Simulation summary

| formula | space group | case | theory | remark | result |
|---|---|---|---|---|---|
| In–Ga–Zn–O glass (14.3 at.% In, 14.3 at.% Ga, 14.3 at.% Zn and 57.1 at.% O) | - | V(Zn), ⟨…⟩ over sites | HSE06 | this method failed its lab check; a learned potential made the glass | (0/-) CTL above the VBM 1.86 eV; (0/-) CTL below the CBM 0.83 eV; (-/2-) CTL above the VBM 1.29 eV; (-/2-) CTL below the CBM 1.40 eV; (0/2-) CTL above the VBM 1.58 eV; (0/2-) CTL below the CBM 1.11 eV |
| hafnium(IV) silicate | I4_1/amd, No. 141 | H–N complex (H_i–N_O) | HSE06 | - | (2+/0) CTL above the VBM 1.17 eV; (2+/0) CTL below the CBM 6.07 eV |
| Au2(Se2O5)(SeO3)2 | C2/c, No. 15 | O vacancy (V_O), site 8f at 0.13 0.05 0.75 | r²SCAN with HSE06 band edges | further charges may be stable | (2+/+) CTL above the VBM 1.13 eV; (2+/+) CTL below the CBM 1.85 eV; (+/0) CTL above the VBM 1.62 eV; (+/0) CTL below the CBM 1.36 eV |
| YAlTeO6 | P-31c, No. 163 | Mg incorporated on the Al sublattice (Mg_Al) | r²SCAN with HSE06 band edges | further charges may be stable | (0/-) CTL above the VBM 1.39 eV; (0/-) CTL below the CBM 4.25 eV |
| MoTeO6 | R-3, No. 148 | Co incorporated on the Mo sublattice (Co_Mo) | r²SCAN with HSE06 band edges | further charges may be stable | (2+/-) CTL above the VBM 1.33 eV; (2+/-) CTL below the CBM 1.54 eV; (-/2-) CTL above the VBM 1.52 eV; (-/2-) CTL below the CBM 1.36 eV; (2-/3-) CTL above the VBM 2.38 eV; (2-/3-) CTL below the CBM 0.50 eV |
| melt-quenched amorphous O62.5Al25Si12.5 | - | Y incorporated on the Al site (Y_Al), mean over sites | HSE06 | this method failed its lab check; a learned potential made the glass; HSE06 spreads holes too much in silica | (+/0) CTL above the VBM 0.53 eV; (+/0) CTL below the CBM 5.21 eV |
| zinc telluride | F-43m, No. 216 | Zr incorporated on the Zn sublattice (Zr_Zn) | HSE06 | - | (2+/+) CTL above the VBM 0.66 eV; (2+/+) CTL below the CBM 1.67 eV; (+/0) CTL above the VBM 1.43 eV; (+/0) CTL below the CBM 0.89 eV |
| monoclinic zirconium(IV) oxide | - | Ta–La complex (Ta_Zr–La_Zr) | PBE0 | - | (+/0) CTL above the VBM 0.96 eV; (0/-) CTL above the VBM 5.12 eV |
| calcium pyroselenite | Pbca, No. 61 | C incorporated on the O sublattice (C_O), site 8c at 0.21 0.21 0.01 | r²SCAN with HSE06 band edges | further charges may be stable | (4+/2+) CTL above the VBM 0.97 eV; (4+/2+) CTL below the CBM 3.93 eV; (2+/+) CTL above the VBM 1.51 eV; (2+/+) CTL below the CBM 3.39 eV; (+/0) CTL above the VBM 1.88 eV; (+/0) CTL below the CBM 3.02 eV |
| enargite-type copper(I) tetrathiophosphate | - | Zn incorporated on the Cu sublattice (Zn_Cu), site 2a at 0 0.15 0 | DD-RSH-CAM | further charges may be stable | (+/-) CTL above the VBM 2.30 eV; (+/-) CTL below the CBM 0.29 eV |
| Cd4BeS5 | I-4, No. 82 | antisite S on the Cd sublattice (S_Cd) | HSE06 | further charges may be stable | (3+/2+) CTL above the VBM 0.03 eV; (3+/2+) CTL below the CBM 2.56 eV; (2+/+) CTL above the VBM 0.09 eV; (2+/+) CTL below the CBM 2.50 eV; (+/0) CTL above the VBM 0.63 eV; (+/0) CTL below the CBM 1.96 eV |
| AlSnSbO6 | P-31c, No. 163 | antisite Sn on the Sb sublattice (Sn_Sb) | HSE06 | further charges may be stable | (0/-) CTL above the VBM 0.93 eV; (0/-) CTL below the CBM 2.63 eV |
| alpha-aluminum(III) oxide | R-3c, No. 167 | Cl–C complex (Cl_O–C_Al) | HSE06 | C_Al–Cl_O(-3) has rearranged away from the named sites; C_Al–Cl_O(-4) can rearrange into a lower defect; C_Al–Cl_O(-4) has rearranged away from the named sites; C_Al–Cl_O(-4) may not be converged; C_Al–Cl_O can rearrange into a lower defect | (3-/4-) CTL above the VBM 6.72 eV; (3-/4-) CTL below the CBM 1.39 eV |
| gamma-YPS | P2_1/c, No. 14 | O vacancy (V_O), site 2a at 0 0 0 | HSE06 | further charges may be stable | (2+/0) CTL above the VBM 3.85 eV; (2+/0) CTL below the CBM 2.88 eV |
| α-quartz silicon(IV) oxide | - | Na interstitial (Na_i) | HSE06 | the host may rearrange around Na_i(-1) | (+/-) CTL above the VBM 6.78 eV; (+/-) CTL below the CBM 1.00 eV |
| wadeite (K2ZrSi3O9) | - | N incorporated on the O sublattice (N_O), site 6h at 0.48 0.39 0.25 | DD-RSH-CAM | - | (0/-) CTL above the VBM 4.66 eV; (0/-) CTL below the CBM 4.46 eV |
| chalcopyrite cadmium silicon diarsenide | I-42d, No. 122 | Li incorporated on the Cd sublattice (Li_Cd) | r²SCAN with HSE06 band edges | - | (0/-) CTL above the VBM 0.02 eV; (0/-) CTL below the CBM 1.41 eV |
| tellurium(IV) oxide | C2/c, No. 15 | Cl incorporated on the O sublattice (Cl_O) | r²SCAN+rVV10 with HSE06 band edges | further charges may be stable | (+/-) CTL above the VBM 2.30 eV; (+/-) CTL below the CBM 1.47 eV |
| Al2CS | P-4m2, No. 115 | F incorporated on the S sublattice (F_S) | HSE06 | - | (+/0) CTL above the VBM 1.15 eV; (+/0) CTL below the CBM 0.04 eV |
| Zn4P6ON12 | I-43m, No. 217 | N self-interstitial (N_i) | HSE06 | - | (+/0) CTL above the VBM 1.27 eV; (+/0) CTL below the CBM 3.36 eV; (0/-) CTL above the VBM 3.25 eV; (0/-) CTL below the CBM 1.38 eV |
| 4H-carborundum | - | Sb incorporated on the C sublattice (Sb_C), site 2b at 1/3 2/3 0.44 | r²SCAN with HSE06 band edges | further charges may be stable | (+/0) CTL above the VBM 3.04 eV; (+/0) CTL below the CBM 0.11 eV |
| orpiment (arsenious sulfide) | - | H interstitial (H_i) | HSE06 | - | (+/-) CTL above the VBM 1.76 eV; (+/-) CTL below the CBM 0.96 eV |
| Ba(AsF6)F | P-1, No. 2 | F self-interstitial (F_i) | r²SCAN with HSE06 band edges | - | (+/0) CTL above the VBM 1.34 eV; (+/0) CTL below the CBM 5.05 eV; (0/-) CTL above the VBM 2.20 eV; (0/-) CTL below the CBM 4.19 eV |
| Sb2O3 | Pccn | F on O's site, site 4c at 0.25 0.25 0.02 | r²SCAN with HSE06 band edges | - | (+/-) CTL above the VBM 2.53 eV; (+/-) CTL below the CBM 0.66 eV |